{"compound": "Ca2Rh5GaB2", "space_group": "P4/mbm", "method": "r²SCAN", "conventional cell volume [Å³]": 276.0, "number of atoms in the cell": 20, "volume per atom [Å³]": 13.80}
{"compound": "Al3GaPd4La2", "space_group": "No. 115", "method": "LDA+SOC", "conventional cell volume (10 atoms) [Å³]": 186.6, "volume per atom [Å³]": 18.66}
{"compound": "AlCoBeO4", "space_group": "No. 62", "method": "r²SCAN+U", "conventional cell volume (Z = 4) [Å³]": 227.6, "volume per atom [Å³]": 8.130}
{"compound": "Zn4Te3Se", "space_group": "Pm-3m", "method": "GGA-PBEsol", "conventional cell volume [Å³]": 171.9, "number of atoms in the cell": 8}